First-principles data

Crystal & Symmetry & System & Method & Electronic specific heat coefficient [mJ/(mol K²)] \\
\hline
rhombohedral NiCoTi$_{2}$Si$_{2}$ & R3m, #160 & +1% equibiaxial strain in (0001) & PBEsol+DMFT & 12.732 \\
monoclinic ZnNi$_{2}$La$_{2}$ & C2/m, #12 & - & PBEsol+DMFT & 8.910 \\